Simulation summary

Q: What does PBEsol+DMFT give for Co4GePtSi4V2 (space group I4mm, #107) (external pressure of 7.5 GPa)?
A: The coefficient of the T-linear term in the electronic heat capacity is 48.37 mJ/(mol K²).

Q: What does r²SCAN give for AgO3Ru (space group Pmmm, #47)?
A: The hull distance is 14 meV per atom, the cohesion energy is 4.33 eV/atom, the N(EF) is 0.46 per eV per atom, the γ_bare is 5.45 mJ/(mol K²) and the density ρ is 7.12 g/cc.

Q: What does r2SCAN+rVV10 give for glassy silicon oxynitride (N/(N+O) = 0.5) (remark: a learned potential made the glass)?
A: The phonon entropy Sph (T = 300 K) is 1.37 k_B per atom and the ZPVE is 109 meV per atom.

Task: estimate the PBEsol+DMFT result for B2CoNi (space group C2/m, #12).
Answer: coefficient of the T-linear term in the electronic heat capacity 6.136 mJ/(mol K²)

Q: What does r²SCAN give for BaSr2 (space group Immm, #71)?
A: The hull distance is 14 meV per atom, the cohesion energy is 1.87 eV/atom, the γ_bare is 8.16 mJ/(mol K²) and the density ρ is 2.87 g/cc.

Q: What does PBEsol+DMFT give for Se3TeVW (space group P3m1, #156) (in the unit cell of WMoSe3Te)?
A: The coefficient of the T-linear term in the electronic heat capacity is 20.508 mJ/(mol K²).

Task: estimate the r²SCAN result for Ag5CaSn2 (space group Immm, #71).
Answer: hull distance 99 meV per atom, cohesion energy 2.98 eV/atom, N(EF) 0.37 per eV per atom, γ_bare 6.88 mJ/(mol K²), density ρ 7.64 g/cc and ΔHf (incl. SOC) -0.113 eV/atom

Task: estimate the PBEsol+DMFT result for NbSeSi (space group P4/nmm, #129).
Answer: coefficient of the T-linear term in the electronic heat capacity 3.300 mJ/(mol K²)

Task: estimate the r²SCAN result for BaGa2PdPt (space group I-4m2, #119).
Answer: hull distance 47 meV per atom, cohesion energy 4.28 eV/atom, N(EF) 0.45 per eV per atom, γ_bare 5.35 mJ/(mol K²), density ρ 8.76 g/cc and ΔHf (incl. SOC) -0.769 eV/atom

Task: estimate the r2SCAN+rVV10 result for La3Te8Y4 (space group C2/m, #12).
Answer: hull distance 28 meV per atom, cohesion energy 5.05 eV/atom, N(EF) 0.50 per eV per atom, γ_bare 17.7 mJ/(mol K²), density ρ 6.02 g/cc and ΔHf (incl. SOC) -1.704 eV/atom

Q: What does r2SCAN+U give for O4TiV (space group Cm, #8)?
A: The isochoric molar heat capacity at 50 K is 9.0 J/(mol K), the isochoric molar heat capacity at 100 K is 36.0 J/(mol K), the isochoric molar heat capacity at 200 K is 82.8 J/(mol K), the isochoric molar heat capacity at 298 K is 109.2 J/(mol K), the isochoric molar heat capacity at 600 K is 136.8 J/(mol K) and the isochoric molar heat capacity at 1000 K is 144.6 J/(mol K).

Task: estimate the r²SCAN result for CrMn6P4 (space group P-6m2, #187).
Answer: hull distance 45 meV per atom, cohesion energy 3.82 eV/atom, N(EF) 0.34 per eV per atom, γ_bare 8.8 mJ/(mol K²) and density ρ 6.09 g/cc

Task: estimate the GGA-PBEsol result for Cu4LaSi4Sr (space group Cmmm, #65).
Answer: coefficient of linear expansion at room temperature averaged over the three principal axes 12.00 10⁻⁶/K, average Grüneisen parameter at room temperature 1.666, Cp(300 K) 235.4 J/(mol K) and absolute entropy at 298.15 K 301.7 J/(mol K)

Q: What does r²SCAN give for Ba4O6Pt (space group R-3c, #167)?
A: The isochoric molar heat capacity at 50 K is 67 J/(mol K), the isochoric molar heat capacity at 100 K is 131 J/(mol K), the isochoric molar heat capacity at 200 K is 206 J/(mol K), the isochoric molar heat capacity at 298 K is 238 J/(mol K), the isochoric molar heat capacity at 600 K is 264 J/(mol K) and the isochoric molar heat capacity at 1000 K is 271 J/(mol K).

Task: estimate the r²SCAN result for GeSiSrZn2 (space group I4mm, #107).
Answer: hull distance 11 meV per atom, cohesion energy 3.05 eV/atom, N(EF) 0.15 per eV per atom, γ_bare 1.75 mJ/(mol K²) and density ρ 5.40 g/cc

Task: estimate the r²SCAN result for Ba3Ga2N4 (space group Pnna, #52).
Answer: isochoric molar heat capacity at 50 K 58.5 J/(mol K), isochoric molar heat capacity at 100 K 108.9 J/(mol K), isochoric molar heat capacity at 200 K 164.7 J/(mol K), isochoric molar heat capacity at 298 K 190.8 J/(mol K), isochoric molar heat capacity at 600 K 214.2 J/(mol K) and isochoric molar heat capacity at 1000 K 220.5 J/(mol K)

Q: What does PBEsol+DMFT give for Ni3AgCu2Sn2 (space group Pm)?
A: The coefficient of the T-linear term in the electronic heat capacity is 11.392 mJ/(mol K²).

Q: What does r²SCAN give for Ag2AuBi (space group P4/mmm, #123)?
A: The hull distance is 125 meV per atom, the cohesion energy is 2.79 eV/atom, the N(EF) is 0.30 per eV per atom, the γ_bare is 2.80 mJ/(mol K²), the density ρ is 12.64 g/cc and the ΔHf (incl. SOC) is 0.119 eV/atom.

Task: estimate the r²SCAN result for Mo3Nb4Ta (space group P4/mmm, #123).
Answer: hull distance 23 meV per atom, cohesion energy 6.42 eV/atom, N(EF) 0.78 per eV per atom, γ_bare 14.72 mJ/(mol K²), density ρ 10.26 g/cc and ΔHf (incl. SOC) -0.103 eV/atom

Q: What does r2SCAN+rVV10 give for glassy Ge0.24Te0.22Se0.54 (remark: a learned potential made the glass)?
A: The phonon entropy Sph (T = 300 K) is 5.11 k_B per atom and the ZPVE is 25.8 meV per atom.

Q: What does r²SCAN give for Cu10Sn3 with 4 of 20 Cu atoms replaced by Pt and 1 of 6 Sn atoms by Pb (remark: it fails the test of stability)?
A: The volume change on formation from the elements is -7.97 %, the enthalpy of formation is -0.108 eV/atom and the energy relative to competing phases is 0.10 eV/atom.

Q: What does self-consistent phonons (a learned potential corrected by r2SCAN+rVV10, on DFT's structure as the potential relaxed it when warm) give for Ag2Cd3I18Mg5 (space group P321, #150)?
A: The degree of anharmonicity σ at room temperature from SCPH with a machine-learned potential corrected to r2SCAN, neglecting zero-point vibrations is 0.35, the static frequency of the softest cell-doubling mode at room temperature (SCPH, r2SCAN-corrected potential) is 9 cm^-1, the static-limit frequency of the softest q = 0 optical phonon at room temperature from SCPH with a machine-learned force field corrected to r²SCAN is 10 cm^-1, the lowest optical phonon frequency at q = 0 in the static limit, if the mode is polar, at room temperature from SCPH with a machine-learned potential corrected to r2SCAN is 10 cm^-1, the static ω_min in the supercell (SCPH, r2SCAN-corrected ML potential, T = 300 K) is 9 cm^-1 and the vibrational entropy at 300 K by SCPH in a potential corrected to r2SCAN is 1338 J/(mol K).

Task: estimate the r²SCAN result for Co3ScSi2 (space group P6/mmm, #191).
Answer: hull distance 32 meV per atom, cohesion energy 5.16 eV/atom, N(EF) 0.41 per eV per atom, γ_bare 5.82 mJ/(mol K²) and density ρ 6.12 g/cc

Task: estimate the r²SCAN result for N2Si (space group Pa-3, #205).
Answer: isochoric molar heat capacity at 50 K 0.3 J/(mol K), isochoric molar heat capacity at 100 K 2.7 J/(mol K), isochoric molar heat capacity at 200 K 18.3 J/(mol K), isochoric molar heat capacity at 298 K 34.8 J/(mol K), isochoric molar heat capacity at 600 K 60.0 J/(mol K) and isochoric molar heat capacity at 1000 K 69.0 J/(mol K)

Q: What does r2SCAN+rVV10 give for glassy Hf–O (33.3 at.% Hf and 66.7 at.% O) (remark: a learned potential made the glass)?
A: The phonon entropy Sph (T = 300 K) is 2.44 k_B per atom and the ZPVE is 67.5 meV per atom.

Task: estimate the r2SCAN, harmonic result for BaO6PbSi2 (space group Cmcm, #63).
Answer: first phonon band gap edge ratio from r2SCAN (upper/lower, 1 when there is no gap) 1.06, r2SCAN-calculated energy of zero-point motion 77.7 meV per atom and phonon entropy at 298 K calculated with r2SCAN 222 J/(mol K)

Task: estimate the PBEsol+DMFT result for BRu (space group Immm, #71).
Answer: coefficient of the T-linear term in the electronic heat capacity 1.592 mJ/(mol K²)

Task: estimate the r²SCAN result for Mg4TiZn5 (space group P4/mmm, #123).
Answer: hull distance 63 meV per atom, cohesion energy 1.99 eV/atom, N(EF) 0.38 per eV per atom, γ_bare 8.9 mJ/(mol K²) and density ρ 4.66 g/cc

Q: What does r2SCAN+rVV10 give for AgTe2Se (space group I4mm)?
A: The hull distance is 39 meV per atom, the cohesion energy is 2.73 eV/atom, the N(EF) is 0.28 per eV per atom, the γ_bare is 2.60 mJ/(mol K²), the density ρ is 7.15 g/cc and the ΔHf (incl. SOC) is -0.012 eV/atom.

Q: What does r²SCAN give for Pd2AgAu (space group P4/mmm)?
A: The hull distance is 8 meV per atom, the cohesion energy is 3.72 eV/atom, the N(EF) is 0.48 per eV per atom, the γ_bare is 4.52 mJ/(mol K²), the density ρ is 13.36 g/cc and the ΔHf (incl. SOC) is -0.099 eV/atom.

Task: estimate the r²SCAN result for BaCaCuS3 (space group C2/m, #12).
Answer: hull distance 73 meV per atom, cohesion energy 4.47 eV/atom, N(EF) 0.49 per eV per atom, γ_bare 6.90 mJ/(mol K²) and density ρ 3.87 g/cc

Q: What does r2SCAN+rVV10 give for glassy Ge0.23As0.18Te0.18Se0.41 (remark: a learned potential made the glass)?
A: The phonon entropy Sph (T = 300 K) is 5.03 k_B per atom and the ZPVE is 26.0 meV per atom.